Calculated properties

AlIn<sub>3</sub>N<sub>2</sub>As<sub>2</sub> in C2 was studied in SevenNet-0 (machine-learned potential), where its conventional cell volume equals 324.2 Å³ and its number of formula units Z equals 2. Sn<sub>9</sub>Si<sub>7</sub> in Cm was studied in MACE-MPA-0+D3(BJ) (machine-learned potential), where its conventional cell volume equals 877.1 Å³, its number of formula units Z equals 2 and its volume per atom equals 27.41 Å³. Within HSE06, CsSc(SeO4)2 in P-3m1 is found to have a conventional cell volume (Z = 1) of 232.8 Å³. AlRh<sub>2</sub>W in P4/mmm was studied in PET-OMat-S (machine-learned potential), where its conventional cell volume (4 atoms) equals 56.77 Å³. Within vdW-DF3-opt1, Cd<sub>2</sub>ICl<sub>3</sub> in Cm is found to have a conventional cell volume of 665.2 Å³, a number of formula units Z of 4 and a volume per atom of 27.72 Å³. Within MACE-MPA-0 (machine-learned potential), CuIr in Pm-3m is found to have a conventional cell volume (2 atoms) of 26.12 Å³. Within PBEsol, PtPd5Si3 in Amm2 is found to have a conventional cell volume of 251.8 Å³ and a number of atoms in the cell of 18. SnInNi<sub>2</sub>Ba in P4/nmm was studied in r2SCAN, where its conventional cell volume equals 222.7 Å³ and its number of formula units Z equals 2. C<sub>7</sub>H<sub>9</sub>NO<sub>2</sub>Se in P1 was studied in HSE06+D3, where its conventional cell volume (40 atoms) equals 398.8 Å³ and its volume per atom equals 9.970 Å³. Ga<sub>2</sub>Mg<sub>5</sub>Ca in C2/m was studied in HSE06, where its conventional cell volume (Z = 2) equals 371.9 Å³ and its volume per atom equals 23.24 Å³. Within PET-OMat-S (machine-learned potential), Ir<sub>3</sub>Co in I4/mmm is found to have a conventional cell volume of 109.0 Å³ and a number of formula units Z of 2. Within PET-OMat-S (machine-learned potential), chalcopyrite ZnSiP2 in I-42d is found to have a conventional cell volume (16 atoms) of 309.0 Å³. AlGa<sub>6</sub>P<sub>3</sub>As<sub>4</sub> in Imm2 was studied in PET-MAD-S 1.6 (machine-learned potential), where its conventional cell volume equals 607.4 Å³, its number of formula units Z equals 2 and its volume per atom equals 21.69 Å³. Within r2SCAN, MoWC in I-4m2 is found to have a conventional cell volume (12 atoms) of 147.6 Å³. Within r2SCAN+rVV10, Ho(TeO3)Cl in Pnma is found to have a conventional cell volume (Z = 4) of 451.0 Å³ and a volume per atom of 18.79 Å³. AuPd in P-6m2 was studied in PBEsol, where its conventional cell volume (2 atoms) equals 31.57 Å³.